Calculated properties

| Crystal | Space group | Functional | Result |
|---|---|---|---|
| VWMoSi6 | Fmm2 | rev-vdW-DF2 | unit cell volume 483.5 Å³; number of atoms in the cell 36; volume per atom 13.43 Å³ |
| YZrSb2 | R-3m | r2SCAN meta-GGA | unit cell volume (hexagonal axes) 325.7 Å³; number of formula units Z 3 |
| BiCCaFO4 | No. 54 | r2SCAN meta-GGA | unit cell volume (Z = 4) 389.8 Å³; volume per atom 12.18 Å³ |
| monoclinic AlNbO4 | - | PET-OMAD-S (machine-learned potential) | unit cell volume 282.5 Å³; number of atoms in the cell 24 |
| Co2PdSi6 | No. 71 | PW91 | unit cell volume (18 atoms) 254.0 Å³ |
| Mg4STe2Se | Pm | vdW-DF-C09 | unit cell volume 233.5 Å³; number of atoms in the cell 8 |
| Cs4Mg2SiSn | No. 38 | WC | unit cell volume 687.1 Å³; number of formula units Z 2; volume per atom 42.94 Å³ |
| BeMgO2 | No. 8 | MACE-MPA-0 (machine-learned potential) | unit cell volume 152.2 Å³; number of atoms in the cell 16 |
| F6NaRh | No. 119 | HSE06 hybrid DFT | unit cell volume (16 atoms) 252.0 Å³ |
| LiScRhSb | F-43m | MS2 | unit cell volume 260.8 Å³; number of formula units Z 4; volume per atom 16.30 Å³ |
| ordered Hg0.75Zn0.25S0.25Se0.75 | No. 160 | Stillinger-Weber (force field) | unit cell volume (hexagonal axes, 24 atoms) 623.0 Å³; volume per atom 25.96 Å³ |
| Au2CuSb | P4/mmm | GGA-PBEsol | unit cell volume (Z = 1) 71.03 Å³ |